According to r²SCAN, Cu3O2F2 (P21/c) has a S_vib(50 K) of 11.9 J/(mol K), a S_vib(100 K) of 44.1 J/(mol K), a S_vib(200 K) of 109.9 J/(mol K), a S_vib(298 K) of 163.1 J/(mol K), a S_vib(600 K) of 272.3 J/(mol K) and a S_vib(1000 K) of 358.4 J/(mol K).
According to r²SCAN+rVV10, orthorhombic copper germanate (CuGeO3) has a S_vib(50 K) of 8.0 J/(mol K), a S_vib(100 K) of 26.0 J/(mol K), a S_vib(200 K) of 64.5 J/(mol K), a S_vib(298 K) of 97.0 J/(mol K), a S_vib(600 K) of 169.5 J/(mol K) and a S_vib(1000 K) of 229.5 J/(mol K).